N-type carriers in wadsleyite (Mg₂SiO₄) was studied in HSE06 + spin-orbit coupling, where its Seebeck coefficient at 300 K (doping 1e+18 per cm³) equals -375 μV/K, its Seebeck coefficient at 300 K (doping 1e+19 per cm³) equals -187 μV/K and its Seebeck coefficient at 300 K (doping 1e+20 per cm³) equals -56 μV/K.
N-type carriers in Sr₂Cu₂ZnO₂Se₂ (I4/mmm) was studied in r2SCAN + spin-orbit coupling, where its Seebeck coefficient at 300 K (doping 1e+18 per cm³) equals -277 μV/K, its Seebeck coefficient at 300 K (doping 1e+19 per cm³) equals -110 μV/K and its Seebeck coefficient at 300 K (doping 1e+20 per cm³) equals -30 μV/K.
P-type transport in RhSbSe (P2₁3) was studied in HSE06 + spin-orbit coupling, where its Seebeck coefficient at 300 K (doping 1e+18 per cm³) equals 523 μV/K, its Seebeck coefficient at 300 K (doping 1e+19 per cm³) equals 328 μV/K, its Seebeck coefficient at 300 K (doping 1e+20 per cm³) equals 160 μV/K and its Seebeck coefficient at 300 K (doping 1e+21 per cm³) equals 54 μV/K.
Within r2SCAN + spin-orbit coupling, electrons in Al4GeO8 (C2/m) is found to have a Seebeck coefficient at 300 K (doping 1e+18 per cm³) of -386 μV/K, a Seebeck coefficient at 300 K (doping 1e+19 per cm³) of -197 μV/K and a Seebeck coefficient at 300 K (doping 1e+20 per cm³) of -61 μV/K.
Within r2SCAN + spin-orbit coupling, n-type carriers in Sc₂S₃ (C2/m) is found to have a Seebeck coefficient at 300 K (doping 1e+18 per cm³) of -512 μV/K, a Seebeck coefficient at 300 K (doping 1e+19 per cm³) of -319 μV/K, a Seebeck coefficient at 300 K (doping 1e+20 per cm³) of -149 μV/K and a Seebeck coefficient at 300 K (doping 1e+21 per cm³) of -36 μV/K.
Within r2SCAN + spin-orbit coupling, p-type transport in GeSiS₃ (P2₁/c) is found to have a Seebeck coefficient at 300 K (doping 1e+18 per cm³) of 656 μV/K, a Seebeck coefficient at 300 K (doping 1e+19 per cm³) of 458 μV/K, a Seebeck coefficient at 300 K (doping 1e+20 per cm³) of 263 μV/K and a Seebeck coefficient at 300 K (doping 1e+21 per cm³) of 91 μV/K.
N-type carriers in chalcopyrite CuGaS₂ was studied in r2SCAN + spin-orbit coupling, where its Seebeck coefficient at 300 K (doping 1e+18 per cm³) equals -274 μV/K, its Seebeck coefficient at 300 K (doping 1e+19 per cm³) equals -108 μV/K and its Seebeck coefficient at 300 K (doping 1e+20 per cm³) equals -30 μV/K.
Within HSE06 + spin-orbit coupling, holes in Pd3P2S8 (P-3m1) is found to have a Seebeck coefficient at 300 K (doping 1e+18 per cm³) of 561 μV/K, a Seebeck coefficient at 300 K (doping 1e+19 per cm³) of 366 μV/K, a Seebeck coefficient at 300 K (doping 1e+20 per cm³) of 188 μV/K and a Seebeck coefficient at 300 K (doping 1e+21 per cm³) of 77 μV/K.
Within HSE06 + spin-orbit coupling, p-type transport in Sr₂Ca₂Bi₂O (I4/mmm) is found to have a Seebeck coefficient at 300 K (doping 1e+18 per cm³) of 354 μV/K, a Seebeck coefficient at 300 K (doping 1e+19 per cm³) of 180 μV/K and a Seebeck coefficient at 300 K (doping 1e+20 per cm³) of 71 μV/K.
Within HSE06 + spin-orbit coupling, p-type transport in ordered Sn₀.₂₅Ge₀.₇₅Te (R3m) is found to have a Seebeck coefficient at 300 K (doping 1e+18 per cm³) of 204 μV/K, a Seebeck coefficient at 300 K (doping 1e+19 per cm³) of 80 μV/K and a Seebeck coefficient at 300 K (doping 1e+20 per cm³) of 90 μV/K.
N-type carriers in MgPt(BO₃)₂ (R-3) was studied in r2SCAN + spin-orbit coupling, where its Seebeck coefficient at 300 K (doping 1e+18 per cm³) equals -785 μV/K, its Seebeck coefficient at 300 K (doping 1e+19 per cm³) equals -587 μV/K, its Seebeck coefficient at 300 K (doping 1e+20 per cm³) equals -389 μV/K and its Seebeck coefficient at 300 K (doping 1e+21 per cm³) equals -195 μV/K.
N-type carriers in Zn₂InSbO₆ (R3) was studied in HSE06 + spin-orbit coupling, where its Seebeck coefficient at 300 K (doping 1e+18 per cm³) equals -314 μV/K, its Seebeck coefficient at 300 K (doping 1e+19 per cm³) equals -136 μV/K and its Seebeck coefficient at 300 K (doping 1e+20 per cm³) equals -36 μV/K.